| compound | symmetry | functional | remark | result |
|---|---|---|---|---|
| Sr4Cr3O10 | I4/mmm | r2SCAN | not the ground state; doubtful: the cell may not be fully relaxed | unit-cell volume 405.4 Å³; number of formula units Z 2; volume per atom 11.92 Å³ |
| Sr2Cu2ZnO2S2 | I4/mmm | r2SCAN | - | unit-cell volume 283.0 Å³; number of formula units Z 2 |
| Ba2YO4 | I4/mmm | r2SCAN | - | unit-cell volume (14 atoms) 257.5 Å³ |
| Sn2GeTe3 | P-3m1 | PET-MAD-S 1.6 (machine-learned potential) | - | unit-cell volume 183.0 Å³; number of formula units Z 1; volume per atom 30.50 Å³ |
| PdRuF7 | Imma | r2SCAN+rVV10 | - | unit-cell volume (36 atoms) 519.1 Å³ |
| MnSnTeO6 | P321 | r2SCAN+U | - | unit-cell volume (Z = 3) 324.5 Å³ |
| Mn2AlSi | I4/mmm | r2SCAN | - | unit-cell volume (8 atoms) 103.0 Å³ |
| NiAl4Ge | P4/mmm | LDA | - | unit-cell volume 97.67 Å³; number of formula units Z 1 |